First-principles data

| Formula | Space group | Case | Method | Result |
|---|---|---|---|---|
| monoclinic Tl₅FrF₆ | C2/m | - | r2SCAN meta-GGA | electron density-of-states effective mass 0.78 m_e; N_c at 300 K 1.7e+19 per cm³; energy separation to the next conduction band 0.43 eV; hole eff. mass 1.7 m_e; hole DOS mass m_dh 4.1 m_e; N_v at 300 K 2e+20 per cm³ |
| tetragonal SnCs₂IBr₃ | I4mm | - | r2SCAN+rVV10 | ⟨q_Bader⟩(Cs) 0.86 e; ⟨q_Bader⟩(Sn) 1.14 e; ⟨q_Bader⟩(I) -0.73 e; ⟨q_Bader⟩(Br) -0.71 e |
| orthorhombic TcNa₃Br₈ | C222 | - | HSE06 hybrid DFT | computed band gap in one spin channel 2.46 eV |
| monoclinic Be₂Si₂AsP₃ | C2 | niobium-for-silicon substitution, at the allowed chemical potentials that minimize its formation energy | r2SCAN with HSE06 band edges | formation energy (charge +1, Fermi level at VBM) 2.01 eV; formation energy (charge 0, Fermi level at VBM) 2.65 eV; formation energy (charge -1, Fermi level at VBM) 4.10 eV; formation energy (charge -2, Fermi level at VBM) 6.68 eV |
| AgAlTeS | Cc | - | r2SCAN+rVV10 | ⟨q_Bader⟩(Ag) 0.31 e; ⟨q_Bader⟩(Al) 2.19 e; ⟨q_Bader⟩(Te) -1.11 e; ⟨q_Bader⟩(S) -1.39 e |
| monoclinic K₃ClF₆ | P2₁/c | - | r2SCAN meta-GGA | energy above the ground-state hull 39 meV atom⁻¹; cohesive energy (E_coh) 2.97 eV/atom; ρ_calc 2.38 g/cm3 |
| orthorhombic K₂Ge₃As₃ | Pnnm | - | r2SCAN+rVV10 shifted to the HSE06 gap | a-axis refractive index at 589 nm 3.86; n_b(589 nm) 3.28; c-axis refractive index at 589 nm 3.76 |
| monoclinic Ti₂In₂O₇ | C2/m | - | r2SCAN meta-GGA | self-trapped electron level depth 0.94 eV; self-trapping energy E_ST for electrons 0.29 eV |
| monoclinic C₁₀H₈N₄O₁₄SYb₂ | C2/c | - | HSE06 hybrid DFT | computed band gap of the monolayer 3.88 eV |
| monoclinic Sb₂XeF₁₂ | P2₁ | - | r2SCAN+rVV10 | V_zz at the Xe nucleus 263 ×10²¹ V/m²; η_Q(Xe) 0.02; Xe quadrupolar coupling constant C_Q (absolute value) 725 MHz; highest Xe NQR frequency 362 MHz |
| orthorhombic InY₄Se₃ | Cmmm | - | r2SCAN+rVV10 | nearest-neighbour bond length d(Y–Se) 2.89 Å; nearest-neighbour bond length d(Y–In) 2.94 Å |
| orthorhombic ZnHgTe₂ | Pmc2₁ | - | r2SCAN and r2SCAN+rVV10 | high-frequency dielectric constant 9.82; ionic permittivity 4.71; refractive index n 3.13; optical anisotropy Δn 0.024; reflectivity below the band gap 0.266; electronic dipole polarizability 22.2 Å³ per formula unit |